Formula & Symmetry & Theory & Result \\
\hline
half-Heusler RuTaSb & - & DFT-r2SCAN & conventional cell volume 233.0 Å³; number of formula units Z 4 \\
Zn$_{11}$Ni$_{6}$Y$_{2}$ & #166 & DFT-r2SCAN & conventional cell volume (hexagonal axes) 802.6 Å³; number of atoms in the cell 57 \\
beta-tin silicon & - & DFT-r2SCAN & conventional cell volume 61.10 Å³; number of atoms in the cell 4 \\
In$_{4}$PAs$_{3}$ & #215 & GFN1-xTB (tight binding) & conventional cell volume 221.4 Å³; number of formula units Z 1; volume per atom 27.67 Å³ \\
ordered Sn$_{0.25}$Ge$_{0.5}$Si$_{0.25}$O$_{2}$ & #47 & DFT-PBE & conventional cell volume (12 atoms) 120.5 Å³ \\
YLi$_{3}$P$_{2}$ & #164 & DFT-PBEsol & conventional cell volume (Z = 1) 93.59 Å³; volume per atom 15.60 Å³ \\
Sm$_{2}$SiO$_{4}$Te & #57 & DFT-r2SCAN & conventional cell volume 495.4 Å³; number of formula units Z 4 \\
Pd$_{2}$CoNb$_{3}$Ge$_{3}$ & #38 & DFT-r2SCAN & conventional cell volume (18 atoms) 274.5 Å³ \\
tetragonal Co₄EuAs₃ & P4/mmm, #123 & DFT-PBEsol & conventional cell volume (Z = 1) 118.2 Å³ \\
Ti6Nb2Bi & P21/m & DFT-r2SCAN & conventional cell volume 329.9 Å³; number of formula units Z 2; volume per atom 18.33 Å³ \\
ZnRbK$_{3}$As$_{2}$ & #160 & SevenNet-0 (machine-learned potential) & conventional cell volume (hexagonal axes, Z = 3) 814.5 Å³; volume per atom 38.79 Å³ \\
lanthanum lutetium oxide & #31 & MACE-MPA-0+D3(BJ) (machine-learned potential) & conventional cell volume 274.5 Å³; number of atoms in the cell 20 \\
CuLi$_{4}$Cl$_{5}$ & #160 & r2SCAN+rVV10 & conventional cell volume (hexagonal axes) 591.9 Å³; number of formula units Z 3; volume per atom 19.73 Å³ \\
Mg2InN & P63/mmc & rMS-RPBEl & conventional cell volume 139.4 Å³; number of formula units Z 2 \\
YGe$_{3}$ & #63 & DFT-r2SCAN & conventional cell volume 330.7 Å³; number of atoms in the cell 16 \\
Nb3ZnIn2 & P4/mmm & SG4 & conventional cell volume (Z = 1) 106.7 Å³ \\